Simulation summary

W₂Fe₃Ga₂ [R3m] / DFT (r2SCAN) / formation energy per atom: 0.15 eV atom⁻¹
RhPt₉In₂ [P4/mmm] / DFT (r2SCAN) / formation energy per atom: -0.28 eV atom⁻¹
Nb₁₄VGa [P4/mmm] / DFT (r2SCAN) / formation energy per atom: -0.03 eV atom⁻¹
BeHgZn₃S₅ [Imm2] / SCAN+rVV10 / formation energy per atom: -0.85 eV atom⁻¹
Hf₂Co [I4/mcm] / BEEF-vdW / formation energy per atom: -0.28 eV atom⁻¹
Ba₂SrGe₂ [R3] / DFT (r2SCAN) / formation energy per atom: -0.60 eV atom⁻¹
SrAu8Zn4 [I4/mmm] / DFT (r2SCAN) / formation energy per atom: -0.36 eV atom⁻¹
Rb₅NpO₆ [C2/m] / DFT (r2SCAN) / formation energy per atom: -2.16 eV atom⁻¹
FrK₃Se₂ [Pmc2₁] / r2SCAN+rVV10 / formation energy per atom: -1.28 eV atom⁻¹
LiMn₅Br₁₂ [C2/m] / r2SCAN+U+rVV10 / formation energy per atom: -1.23 eV atom⁻¹
Lu₄Zr₃O₁₂ [P1] / DFT (r2SCAN) / formation energy per atom: -3.82 eV atom⁻¹
Co₂MnGa₀.₅Sb₀.₅ [Fm3̄m], random mixed crystal / DFT (r2SCAN) / formation energy per atom: -0.20 eV atom⁻¹
Zr₆CuSb₂ [P6̄2m] / DFT (r2SCAN) / formation energy per atom: -0.58 eV atom⁻¹
La₂MgTiO₆ [P2₁/c] / revPBE / formation energy per atom: -3.08 eV atom⁻¹
Fr₂TlScCl₆ [Fm3̄m] / r2SCAN+SOC / formation energy per atom: -2.16 eV atom⁻¹
PbZn₂SeTe₂ [P3m1] / DFT (PBEsol) / formation energy per atom: -0.32 eV atom⁻¹
Ti₂Ir₃CuSi₄ [P4̄m2] / PET-OMat-S (machine-learned potential) / formation energy per atom: -0.61 eV atom⁻¹
Ca₃La₃As₂PS₃ [Cm] / LAK (remark: doubtful: it includes the strain energy of another functional's geometry) / formation energy per atom: -2.03 eV atom⁻¹
SrY₃Te₄ [P6₃mc] / r2SCAN+rVV10 / formation energy per atom: -1.66 eV atom⁻¹
LaThMnCuP₂O₂ [P4/nmm] / DFT (r2SCAN) / formation energy per atom: -2.20 eV atom⁻¹
Ba₅PdSe₄ [I4/mmm] / r2SCAN+rVV10 / formation energy per atom: -1.99 eV atom⁻¹
Ni₅Si₃ [P6₃/mcm] / DFT (r2SCAN) / formation energy per atom: -0.48 eV atom⁻¹
Zr₃SiSe [Cmcm] / rSCAN (remark: doubtful: it includes the strain energy of another functional's geometry) / formation energy per atom: -0.97 eV atom⁻¹
RbBiGeS₄ [P2₁/c] / r2SCAN+rVV10 / formation energy per atom: -0.77 eV atom⁻¹